crystal & symmetry & method & theoretical least direct gap [eV] & experiment \\
\hline
CeRu4P12 & Im-3 & r²SCAN & 0.51 & optical gap 0.2 eV (filled skutterudite, optical) \\